DFT results

At the AMSET, without screening, in r2SCAN with spin-orbit coupling level, monoclinic AgGaSi₂As₂P₂ (space group C2) (temperature: 300, carriers: holes, doping: 19) shows a hole mobility at 300 K (AMSET) of 234 cm²/(V s), an AMSET thermopower at 300 K for 10¹⁹ cm⁻³ hole doping of 338 μV/K and a peak thermoelectric power factor (PF) for holes calculated with AMSET at 300 K of 39.1 μW/(cm K²).